Simulation summary

With DFT-r2SCAN, we obtain for LaRhPtSb2 in P4/nmm a n(La 5d) per atom summed over filled states of 2.1, a mean energy of the filled lanthanum 5d states measured from the Fermi level of -2.57 eV, a n(La 4f) per atom summed over filled states of 0.2, a mean energy of the filled lanthanum 4f states measured from the Fermi level of -1.80 eV, a n(Pt 5d) per atom summed over filled states of 9.0 and a mean energy of the filled platinum 5d states measured from the Fermi level of -4.03 eV. Calculations on LaFeAl9 in P63/mmc with DFT-r2SCAN yield a n(La 5d) per atom summed over filled states of 2.1, a mean energy of the filled lanthanum 5d states measured from the Fermi level of -2.85 eV, a n(La 4f) per atom summed over filled states of 0.2, a mean energy of the filled lanthanum 4f states measured from the Fermi level of -1.18 eV, a n(Fe 3d) per atom summed over filled states of 7.3 and a mean energy of the filled iron 3d states measured from the Fermi level of -1.72 eV. With DFT-r2SCAN, we obtain for GdMgZn2 in Fm-3m a n(Gd 5d) per atom summed over filled states of 3.4, a mean energy of the filled gadolinium 5d states measured from the Fermi level of -2.10 eV, a n(Gd 4f) per atom summed over filled states of 7.0, a mean energy of the filled gadolinium 4f states measured from the Fermi level of -5.45 eV, a n(Zn 3d) per atom summed over filled states of 9.9 and a mean energy of the filled zinc 3d states measured from the Fermi level of -7.49 eV. With DFT-r2SCAN, we obtain for YMgAg2 in Fm-3m a n(Y 4d) per atom summed over filled states of 2.5, a mean energy of the filled yttrium 4d states measured from the Fermi level of -1.91 eV, a n(Ag 4d) per atom summed over filled states of 9.8 and a mean energy of the filled silver 4d states measured from the Fermi level of -5.16 eV. Calculations on ScVSn in P4/nmm with DFT-r2SCAN yield a n(Sc 3d) per atom summed over filled states of 1.8, a mean energy of the filled scandium 3d states measured from the Fermi level of -1.52 eV, a n(V 3d) per atom summed over filled states of 3.9, a mean energy of the filled vanadium 3d states measured from the Fermi level of -1.34 eV, a n(Sn 5s) per atom summed over filled states of 1.4 and a mean energy of the filled tin 5s states measured from the Fermi level of -7.88 eV. With DFT-r2SCAN, we obtain for Eu2(CN2)F2 in P-3m1 a n(N 2p) per atom summed over filled states of 3.9, a nitrogen 2p band centre (filled states only, valence band top at zero) of -6.10 eV, a n(F 2p) per atom summed over filled states of 5.5 and a fluorine 2p band centre (filled states only, valence band top at zero) of -7.77 eV. Calculations on CsNa2CuO2 in Pnnm with DFT-r2SCAN yield a n(Cs 5p) per atom summed over filled states of 5.9, a cesium 5p band centre (filled states only, valence band top at zero) of -8.90 eV, a n(Cu 3d) per atom summed over filled states of 9.5, a copper 3d band centre (filled states only, valence band top at zero) of -1.73 eV, a n(O 2p) per atom summed over filled states of 5.3 and an oxygen 2p band centre (filled states only, valence band top at zero) of -2.21 eV. Calculations on Na2LaPuSe4 in P2/m with r2SCAN+rVV10 yield a n(La 5d) per atom summed over filled states of 1.8, a n(La 4f) per atom summed over filled states of 0.2, a lanthanum 4f band centre (filled states only, valence band top at zero) of -1.63 eV, a n(Pu 6d) per atom summed over filled states of 2.0, a n(Pu 5f) per atom summed over filled states of 5.3 and a plutonium 5f band centre (filled states only, valence band top at zero) of -0.53 eV. Calculations on K2USb2S6 in C2/m with r2SCAN+rVV10 yield a n(K 3p) per atom summed over filled states of 6.0, a potassium 3p band centre (filled states only, valence band top at zero) of -14.12 eV, a n(U 6d) per atom summed over filled states of 2.4, a n(U 5f) per atom summed over filled states of 2.9, a uranium 5f band centre (filled states only, valence band top at zero) of -0.69 eV and a n(Sb 5s) per atom summed over filled states of 1.9. With r2SCAN+U, we obtain for RbCoVF6 in C2/c a n(F 2p) per atom summed over filled states of 5.7 and a fluorine 2p band centre (filled states only, valence band top at zero) of -5.08 eV. Calculations on Sc3GaS in Pnma with DFT-r2SCAN yield a n(Sc 3d) per atom summed over filled states of 1.9, a mean energy of the filled scandium 3d states measured from the Fermi level of -1.98 eV, a n(Ga 4s) per atom summed over filled states of 1.3, a mean energy of the filled gallium 4s states measured from the Fermi level of -6.28 eV, a n(Ga 4p) per atom summed over filled states of 2.8 and a mean energy of the filled gallium 4p states measured from the Fermi level of -1.77 eV. With r2SCAN+rVV10, we obtain for CsMgAt3 in P63/mmc a n(Cs 5p) per atom summed over filled states of 6.0, a cesium 5p band centre (filled states only, valence band top at zero) of -8.13 eV, a n(At 6p) per atom summed over filled states of 5.6 and an astatine 6p band centre (filled states only, valence band top at zero) of -1.54 eV. Calculations on Sc2Zn2In in P4/mbm with DFT-r2SCAN yield a n(In 5p) per atom summed over filled states of 3.0 and a mean energy of the filled indium 5p states measured from the Fermi level of -2.65 eV. With DFT-r2SCAN, we obtain for YCuGe3 in P2/m a n(Y 4d) per atom summed over filled states of 2.2, a mean energy of the filled yttrium 4d states measured from the Fermi level of -2.97 eV, a n(Cu 3d) per atom summed over filled states of 9.7, a mean energy of the filled copper 3d states measured from the Fermi level of -4.23 eV, a n(Ge 4s) per atom summed over filled states of 1.4 and a mean energy of the filled germanium 4s states measured from the Fermi level of -9.21 eV. Calculations on Sr3Cr2NbO9 in P-3m1 with r2SCAN+U yield a n(Cr 3d) per atom summed over filled states of 4.0, a chromium 3d band centre (filled states only, valence band top at zero) of -2.96 eV, a n(Nb 4d) per atom summed over filled states of 2.6, a niobium 4d band centre (filled states only, valence band top at zero) of -4.75 eV, a n(O 2p) per atom summed over filled states of 5.1 and an oxygen 2p band centre (filled states only, valence band top at zero) of -3.16 eV. With DFT-r2SCAN, we obtain for Hf6C4As in Cmcm a n(Hf 5d) per atom summed over filled states of 2.9, a n(C 2p) per atom summed over filled states of 3.4, a mean energy of the filled carbon 2p states measured from the Fermi level of -3.50 eV, a n(As 4s) per atom summed over filled states of 1.5, a mean energy of the filled arsenic 4s states measured from the Fermi level of -12.29 eV and a n(As 4p) per atom summed over filled states of 3.8.